DFT results

We ran r²SCAN on a rhombohedral Hf2Ru3Sb2(01-12) slab in R3m, rhombohedral (top layer half a layer of Ru, then 2 Hf, from the bulk band edges) and found that its surface EA is 2.85 eV.
We ran r²SCAN on tetragonal Hf5MnZn4 in P4/mmm, tetragonal and found that its ΔE_f is -0.21 eV per atom.
We ran r2SCAN+rVV10 on cubic ZnS(110) covered by hexagonal Be(10-10) and found that its shortest interfacial contact distance is 2.09 Å and its interfacial dipole is -0.170 eV.
When orthorhombic barium hexafluorohafnate (BaHfF6) in Cmme, orthorhombic is calculated with r2SCAN shifted to the HSE06 gap, the refractive index along the a axis at 589 nm is 1.54, the index of refraction along b at a wavelength of 589 nm is 1.56 and the refractive index n_c at 589 nm is 1.55.
We ran LDA on cubic palladium monotelluride (PdTe) in F-43m, cubic (remark: doubtful: it includes the strain energy of another functional's geometry) and found that its E − E(P63/mmc) is 299.8 meV/atom.
We ran r²SCAN on hexagonal Ni5CuZn3 in P-62m, hexagonal and found that its mean Bader basin volume V_Bader of Ni is 11.6 Å³, its mean Bader basin volume V_Bader of Cu is 11.3 Å³ and its mean Bader basin volume V_Bader of Zn is 11.1 Å³.
When monoclinic MgZnCd2Te4 in Cm, monoclinic (under biaxial strain of +3% in the (010) plane, other dimensions fixed) is calculated with PET-MAD-S 1.6 (machine-learned potential), the energy difference ΔE with respect to the unstrained lattice is 16.04 meV/atom and the half-trace of the in-plane stress tensor (compression negative) is 2.448 GPa.
We ran r2SCAN+rVV10 on cubic PdZr6Cl15 in Im-3m, cubic and found that its reflectivity at 450 nm is 24 %, its reflectivity at 550 nm is 16 %, its reflectivity at 633 nm is 14 % and its reflectivity at 650 nm is 16 %.
When KCeHg2Br8 in P-1 is calculated with r2SCAN+rVV10, the in-plane electron mass is 0.57 mₑ, the DOS effective mass m_d* of the conduction band is 0.58 mₑ, the effective conduction band density of states (300 K) is 1.1e+19 cm⁻³, the energy separation to the next conduction band of the same spin is 0.28 eV, the energy distance to the bottom of the conduction band of opposite spin is 0.01 eV and the density of states effective mass of holes is 19 mₑ.
When antisite Ga on the Y sublattice (Ga(Y)) in cubic YGG (Y3Ga5O12) in Ia-3d, cubic is calculated with HSE06, the E(+2/+1) - E_VBM is 0.57 eV, the E_CBM - E(+2/+1) is 4.78 eV, the E(+1/0) - E_VBM is 0.68 eV, the E_CBM - E(+1/0) is 4.67 eV, the E(0/−2) - E_VBM is 4.66 eV and the E_CBM - E(0/−2) is 0.69 eV.
When hexagonal tungsten sulfide selenide (WSeS) in P-6m2, hexagonal is calculated with r2SCAN+rVV10, the energy above the ground-state hull is 13 meV/atom, the cohesion energy is 5.48 eV per atom, the density is 8.44 g cm⁻³ and the heat of formation with spin-orbit effects included is -0.728 eV per atom.
We ran PBEsol+DMFT on Hf2TaVC4 in I4/mmm and found that its maximum long-time d-shell magnetic moment in the paramagnetic phase is 0.367 Bohr magnetons, its maximum instantaneous local moment of a d shell is 1.814 Bohr magnetons and its quasi-particle mass in units of the bare band mass is 1.232.
When Pm-3m BaSnO3(100) on P42/nmc HfO2(001) is calculated with r2SCAN+rVV10 with HSE06 band edges, the valence band offset E_v(film) − E_v(substrate) is 0.938 eV and the conduction band offset E_c(film) − E_c(substrate) is -2.78 eV.
We ran RPBE on a hexagonal Pd7B3(10-10) slab in P63mc, hexagonal and found that its surface energy σ is 1.19 J/m².
When rhombohedral Ba2LaRh in R3m, rhombohedral is calculated with r²SCAN, the energy above the ground-state hull is 94 meV/atom, the cohesion energy is 3.67 eV per atom and the density is 4.85 g cm⁻³.
We ran r²SCAN on LaCdSbO in P4/nmm and found that its La RMS displacement per axis at 0 K is 0.036 Å, its Cd RMS displacement per axis at 0 K is 0.045 Å, its Sb RMS displacement per axis at 0 K is 0.040 Å and its O RMS displacement per axis at 0 K is 0.061 Å.